{"formula": "Mo5TiGe2", "sg": "P-4m2, no. 115", "xc": "HSE06 hybrid DFT", "volume [Å³ per atom]": 15}
{"formula": "Au3BaCs", "sg": "Cmcm, no. 63", "xc": "DFT (PBEsol)", "net spin moment [Bohr magnetons per atom]": 0.0}
{"formula": "Al3AsSb2", "sg": "I-4m2, no. 119", "case": "uniaxially strained by +1.5% along [001]", "xc": "PET-OMat-S+D3(BJ) (machine-learned potential)", "energy difference ΔE with respect to the unstrained lattice [meV atom⁻¹]": 1.011, "uniaxial stress (+ tensile, − compressive) [GPa]": 0.849}
{"formula": "MgMn2B2O6", "sg": "R-3, no. 148", "xc": "r2SCAN+U", "root-mean-square displacement of Mg along one axis at 0 K [Å]": 0.050, "root-mean-square displacement of Mn along one axis at 0 K [Å]": 0.045, "root-mean-square displacement of B along one axis at 0 K [Å]": 0.052, "root-mean-square displacement of O along one axis at 0 K [Å]": 0.056}
{"formula": "a-(In2O3)0.421(Ga2O3)0.167(ZnO)0.254(SnO2)0.159", "xc": "r2SCAN+rVV10", "remark": "a learned potential made the glass", "optical relative permittivity ε_opt": 4.30, "ε(0)": 15.4}
{"formula": "Al3PdTi2", "sg": "P63/mmc, no. 194", "xc": "r2SCAN meta-GGA", "free-carrier plasma energy without interband screening [eV]": 2.58, "lowest principal unscreened plasma frequency [eV]": 2.28, "lowest plasmon frequency [eV]": 17.64, "LSPR quality factor −ε′/ε″ (λ = 633 nm)": 0.04, "solar absorptance αs (opaque) [%]": 44, "luminous transmittance of a 10 nm thick film [%]": 24}
{"formula": "MnZnTe2", "sg": "P-4m2, no. 115", "case": "T = 300 K", "xc": "r2SCAN+rVV10", "third-order anharmonic force in classically sampled thermal configurations as a percent of the harmonic force": 23, "100 × τ_4ph⁻¹/τ_total⁻¹ for heat-carrying modes": 27, "off-diagonal contribution to lattice thermal conductivity in percent": 0.00}
{"formula": "CdGaFe6", "sg": "P4/mmm, no. 123", "xc": "PET-OMat-S (machine-learned potential)", "remark": "doubtful: the cell is unstable against strain in DFT", "B0 [GPa]": 129}
{"formula": "ZnRh4Sc5", "sg": "P4/mmm, no. 123", "xc": "r2SCAN meta-GGA", "Sc 3d partial density of states at the Fermi level per eV per Sc atom": 0.32, "Rh 4d partial density of states at the Fermi level per eV per Rh atom": 0.21, "Zn 3d partial density of states at the Fermi level per eV per Zn atom": 0.011}
{"formula": "KSn2I5", "sg": "I4/mcm", "xc": "r2SCAN+rVV10", "volume [Å³ per atom]": 38}
{"formula": "C5H6O7U", "sg": "P21, no. 4", "xc": "r2SCAN+rVV10", "E_above_hull [meV atom⁻¹]": 131, "E_coh [eV/atom]": 5.32, "ρ [g/cc]": 3.45, "E_form (SOC) [eV/atom]": -1.191}
{"formula": "Sn2GaIn6", "sg": "C2/m, no. 12", "xc": "r2SCAN meta-GGA", "free-carrier plasma frequency [eV]": 7.37, "rms Fermi velocity ⟨v_F²⟩^(1/2) [×10⁵ m/s]": 11.6, "product of electrical resistivity ρ and carrier mean free path λ [×10⁻¹⁶ Ω m²]": 11.0, "minimum plasma frequency [eV]": 7.04, "largest principal value of ωp [eV]": 7.71, "ρλ along the most favorable axis [×10⁻¹⁶ Ω m²]": 10.2}
{"formula": "TiZnF6", "sg": "C2/m, no. 12", "xc": "DFT (PBEsol)", "volume [Å³ per atom]": 14}
{"formula": "P4/mbm Ta3B2(100) on P-6m2 WN(10-10)", "xc": "r2SCAN+rVV10", "interfacial work of separation [J m⁻²]": 3.35, "shortest nearest-neighbour distance across the interface [Å]": 2.00, "Φ(Ta3B2) − Φ(WN) [eV]": -0.78}
{"formula": "Ga2BaSe2S2", "sg": "Cccm, no. 66", "case": "T = 600 K", "xc": "r2SCAN+rVV10", "third-order anharmonic force in classically sampled thermal configurations as a percent of the harmonic force": 26, "100 × τ_4ph⁻¹/τ_total⁻¹ for heat-carrying modes": 14, "off-diagonal contribution to lattice thermal conductivity in percent": 9}
{"formula": "NiZnO2", "sg": "R-3m, no. 166", "xc": "r2SCAN+U", "average QTAIM charge of Zn [e]": 1.35, "average QTAIM charge of Ni [e]": 1.29, "average QTAIM charge of O [e]": -1.32}
{"formula": "V8Al6PdMgO32", "sg": "R3, no. 146", "xc": "r2SCAN+rVV10", "ρ [g/cc]": 3.51, "energy above the lowest-energy combination of other phases [meV atom⁻¹]": 125, "E_coh [eV/atom]": 5.90}
{"formula": "Mo2Ta3", "sg": "I4/mmm, no. 139", "xc": "DFT-LDA", "N(E) within ~0.2 eV of EF [states/eV per atom]": 0.752}
{"formula": "Ga4Cu3NiLa2", "sg": "P-4m2, no. 115", "xc": "r2SCAN meta-GGA", "CIELAB lightness L*": 79, "CIE 1976 a* coordinate": 0.00, "b*": 5, "CIELAB chroma C*": 5}
{"formula": "LaZnSbO", "sg": "R-3m", "xc": "r2SCAN meta-GGA", "oxygen electric field gradient (Vzz) [×10²¹ V/m²]": -2.16, "quadrupole asymmetry parameter for oxygen": 0.00, "magnitude of e²qQ/h at the O site [MHz]": 1.34, "highest nuclear quadrupole resonance frequency of oxygen [MHz]": 0.402}
{"formula": "MoUC2", "sg": "Pnma, no. 62", "xc": "r2SCAN meta-GGA", "average imaginary part of the interband relative permittivity (800–2500 nm)": 38}
{"formula": "tetragonal TiPbO3", "sg": "P4mm, no. 99", "experimental value": "formation enthalpy = -286.5 kcal/mol (distorted CaTiO3 type, 298 K)", "xc": "LAK", "E_form [eV/atom]": -2.6}
{"formula": "Bi2Pd8Sb", "sg": "C2/m, no. 12", "xc": "r2SCAN meta-GGA", "ρλ product along the least favorable axis [×10⁻¹⁶ Ω m²]": 20.7}
{"formula": "Zr6N", "sg": "C2/m", "case": "C substituting for N, 1 in 4", "xc": "r2SCAN meta-GGA", "ΔE_sub [eV]": 2.2}
{"formula": "ZnBa2P2", "sg": "Ibam, no. 72", "case": "carriers: both", "xc": "HSE06 hybrid DFT", "HSE06 minimum direct CB1–CB2 splitting near the CBM [eV]": 0.11, "min[E_CB2(k) − E_CB1(k)] for k near the CBM (HSE06, up to 5 eV) [eV]": 0.11, "HSE06 hole effective mass along the lightest direction [m_e]": 0.20, "largest eigenvalue of the HSE06 hole effective mass tensor [m_e]": 13.86, "HSE06 hole DOS mass [m_e]": 2.82, "assured m*_DOS,h (HSE06) [m_e]": 2.80}
{"formula": "In2Mg15Ba2", "sg": "R-3m, no. 166", "xc": "r2SCAN meta-GGA", "free-carrier plasma frequency [eV]": 2.92, "rms Fermi velocity ⟨v_F²⟩^(1/2) [×10⁵ m/s]": 5.19, "product of electrical resistivity ρ and carrier mean free path λ [×10⁻¹⁶ Ω m²]": 32.3, "minimum plasma frequency [eV]": 2.74, "largest principal value of ωp [eV]": 3.26, "ρλ along the most favorable axis [×10⁻¹⁶ Ω m²]": 27.1}
{"formula": "CsSeO2Cl", "sg": "P21/m, no. 11", "xc": "r2SCAN meta-GGA", "cesium electric field gradient (Vzz) [×10²¹ V/m²]": -2.89, "quadrupole asymmetry parameter for cesium": 0.47, "magnitude of e²qQ/h at the Cs site [MHz]": 0.239, "highest nuclear quadrupole resonance frequency of cesium [MHz]": 0.050, "selenium electric field gradient (Vzz) [×10²¹ V/m²]": -33.5, "quadrupole asymmetry parameter for selenium": 0.66}
{"formula": "Pb3Ta2S4", "sg": "R-3m", "xc": "vdW-DF3-opt2", "E_form [eV/atom]": -0.8}
{"formula": "Ag2ScSr", "sg": "P4/mmm, no. 123", "xc": "r2SCAN meta-GGA", "real part of the dielectric function at 633 nm": -0.94, "optical dielectric constant (imaginary part, 633 nm)": 8.8}
{"formula": "Nb2CoS6", "sg": "P-1, no. 2", "case": "T = 300 K", "xc": "r2SCAN+rVV10", "median speed of heat-carrying phonons along the lowest-κ direction [km/s]": 1.6, "median heat-carrier lifetime in the least thermally conductive direction [ps]": 45}
{"formula": "junction between InAs and In0.5625Al0.4375P0.375Sb0.625 on a (001) GaSb substrate", "xc": "HSE06 with spin–orbit coupling", "conduction band offset ΔEc (positive if lower in InAs) [eV]": 1.060, "valence band offset ΔEv (positive if lower in In0.5625Al0.4375P0.375Sb0.625) [eV]": -0.188, "calculated bandgap of InAs [eV]": 0.263, "calculated bandgap of In0.5625Al0.4375P0.375Sb0.625 [eV]": 1.134}
{"formula": "Np3NiRb2O12", "sg": "R-3m, no. 166", "xc": "r2SCAN meta-GGA", "Js [T]": 0.11}